Computed values

AlGa₂In₂N₅ [R3m, rhombohedral] by r²SCAN+SOC → unit cell volume (hexagonal axes) 384.4 Å³, number of atoms in the cell 30
dirubidium oxide [I4₁/amd, tetragonal] by SevenNet-l3i5 (machine-learned potential) → unit cell volume 352.3 Å³, number of atoms in the cell 12
As₂SeY₂Zn [Pnma, orthorhombic] by r²SCAN+rVV10 → unit cell volume (24 atoms) 538.1 Å³
Cu₃Nb [Fm-3m, cubic] by mBEEF → unit cell volume 207.1 Å³, number of atoms in the cell 16, volume per atom 12.94 Å³
AuInPd [R-3m] by MACE-MPA-0 (machine-learned potential) → unit cell volume (hexagonal axes, Z = 6) 358.3 Å³, volume per atom 19.90 Å³
BaLiP [P6₃/mmc, hexagonal] by r2SCAN meta-GGA → unit cell volume (Z = 2) 154.1 Å³
LiO₆TaTe [R3, rhombohedral] by r²SCAN+rVV10 → unit cell volume (hexagonal axes) 301.6 Å³, number of atoms in the cell 27
Se [R-3m] by r²SCAN+D3(BJ) → unit cell volume (hexagonal axes) 156.6 Å³, number of atoms in the cell 6
CdInPSe [R3m] by HSE06 hybrid DFT → unit cell volume (hexagonal axes) 326.6 Å³, number of formula units Z 3, volume per atom 27.21 Å³
GaSe₅Y₆ [C2/m, monoclinic] by r2SCAN meta-GGA → unit cell volume (24 atoms) 586.1 Å³
Ag₂GeHgSe₃Te [P1, triclinic] by r²SCAN+rVV10 → unit cell volume 212.6 Å³, number of formula units Z 1, volume per atom 26.57 Å³
FeCo7Ni2 [P-1] by r2SCAN meta-GGA → unit cell volume 108.1 Å³, number of atoms in the cell 10
CrGaV₂ [F-43m, cubic] by r2SCAN meta-GGA → unit cell volume (16 atoms) 223.5 Å³
CaGa₄La [F-43m, cubic] by r2SCAN meta-GGA → unit cell volume 505.1 Å³, number of atoms in the cell 24
MgRh4Zn5 [C2/m] by r2SCAN meta-GGA → unit cell volume 272.8 Å³, number of atoms in the cell 20, volume per atom 13.64 Å³
Ge₁₁Sn [Cm, monoclinic] by GGA-PBEsol → unit cell volume 573.0 Å³, number of atoms in the cell 24, volume per atom 23.87 Å³